formula & symmetry & theory & elastic Debye temperature [K] \\
\hline
orthorhombic As1 Sc2 Se1 & Pmmn, #59 & DFT (PBEsol) & 406.0 \\